Calculated properties

| Compound | Space group | Case | Functional | Result |
|---|---|---|---|---|
| Sr10(PO4)6S | P-3 | at 300 K | r2SCAN | median free path of the heat carriers 9.3 nm; median vg (heat carriers) 2.6 km s⁻¹ |
| MnZr(BO3)2 | R-3 | at 600 K | r²SCAN+U | median free path of the heat carriers 8.9 nm; median vg (heat carriers) 3.4 km s⁻¹; median lifetime of the phonons responsible for heat conduction 2.4 ps |
| Mg2MnNb2O8 | C2/c | at 300 K | r²SCAN+U | median free path of the heat carriers 27 nm; median vg (heat carriers) 3.2 km s⁻¹; median lifetime of the phonons responsible for heat conduction 7.6 ps |
| Nb21S8 | I4/m | at 300 K | r2SCAN | median free path of the heat carriers 36 nm; median vg (heat carriers) 2.9 km s⁻¹; median lifetime of the phonons responsible for heat conduction 13 ps |